LaOsO4 [No. 14] | DFT (r2SCAN) | heat of formation -2.30 eV per atom
YMg8Pd4 [I4/mmm] | DFT (r2SCAN) | heat of formation -0.49 eV per atom
Mg4RhCu [No. 97] | optB88-vdW (remark: doubtful: it includes the strain energy of another functional's geometry) | heat of formation -0.32 eV per atom
Cu2HgZnBr6 [No. 5] | r2SCAN+rVV10 | heat of formation -0.57 eV per atom
HfSiGe2O8 [No. 65] | DFT-PBEsol | heat of formation -2.42 eV per atom
FePCl8 [No. 57] | r2SCAN+U+rVV10 | heat of formation -0.89 eV per atom
Ti4Ta2Au3C3 [No. 15] | DFT (r2SCAN) | heat of formation -0.68 eV per atom
CsPbInCl6 [No. 149] | DFT (r2SCAN) | heat of formation -1.61 eV per atom
Sr(SH)2·2H2O [No. 12] | r2SCAN+rVV10 | heat of formation -1.06 eV per atom
CsLaP4O12 [No. 4] | r2SCAN0 | heat of formation -2.74 eV per atom
Cs2KVBr6 [No. 225], in the ferromagnetic phase | WC | heat of formation -1.56 eV per atom
sodium silicide (NaSi) [No. 15] | DFT (r2SCAN) | heat of formation -0.07 eV per atom
CaScSb [No. 129] | r2SCAN+rVV10 | heat of formation -0.97 eV per atom
Na3Pd2O4 [Cmcm] | DFT (r2SCAN) | heat of formation -1.11 eV per atom
C13H11N [P21] | r2SCAN+rVV10 | heat of formation -0.02 eV per atom
LiSr3Be3(BO3)3F4 [No. 160] | DFT (r2SCAN) | heat of formation -3.18 eV per atom